Simulation summary

DFT (r2SCAN) predicts that Li2GdHoF8 (No. 82) has a M_tot (excl. Ho 4f) of 7 μB per formula unit and a magnetisation without the holmium 4f contribution of 0.57 T.